Calculated properties

We ran SG4 on Ga5N4P (I-4m2) and found that its cell volume is 255.6 Å³ and its number of atoms in the cell is 20.
We ran DFT-r2SCAN on K3Mg2F7 (I4/mmm) and found that its volume of the conventional unit cell (24 atoms) is 332.2 Å³ and its volume per atom is 13.84 Å³.
We ran r²SCAN+rVV10 on C7H10O5 (P1) and found that its conventional cell volume is 181.5 Å³ and its number of atoms in the cell is 22.
We ran MACE-MPA-0 (machine-learned potential) on CaS2 (I4/mmm) and found that its unit cell volume is 151.1 Å³, its number of atoms in the cell is 6 and its volume per atom is 25.18 Å³.
When Al2PSb (P-4m2) is calculated with DFT (LDA), the unit cell volume is 95.58 Å³, the number of atoms in the cell is 4 and the volume per atom is 23.89 Å³.
When Hf2Se3 (Fddd) is calculated with DFT-r2SCAN, the cell volume (80 atoms) is 1798 Å³.
We ran PET-OMat-S (machine-learned potential) on ZnSnPSb (Cc) and found that its unit cell volume (16 atoms) is 441.2 Å³.
We ran rVV10 on C4Cl3CoO4Si (R3) and found that its unit cell volume (hexagonal axes) is 730.0 Å³, its number of formula units Z is 3 and its volume per atom is 18.72 Å³.
We ran DFT-PBEsol on ideal β-cristobalite GeO2 and found that its cell volume V (24 atoms) is 502.1 Å³.
We ran vdW-DF3-opt1 on Ti2Nb4C3 (P-3m1) and found that its unit-cell volume is 121.5 Å³ and its number of atoms in the cell is 9.
We ran DFT-r2SCAN on Sc2Zr3Sb3 (P63/mcm) and found that its unit cell volume (Z = 2) is 357.4 Å³.
We ran DFT-r2SCAN on RbAlSi3O8 (P-1) and found that its conventional cell volume (26 atoms) is 375.4 Å³.
We ran DFT-r2SCAN on Li3Cr2O5 (C2) and found that its volume of the unit cell (40 atoms) is 336.8 Å³.
When Ca5Lu4Ge10 (Cmmm) is calculated with DFT-r2SCAN, the unit cell volume (Z = 2) is 859.2 Å³.
We ran DFT-PBEsol on RhCo2Ru2Al5 (P4/mmm) and found that its unit cell volume (10 atoms) is 124.5 Å³ and its volume per atom is 12.45 Å³.
When HfVO4 (I-4m2) is calculated with DFT-PBEsol, the unit-cell volume (Z = 2) is 148.6 Å³.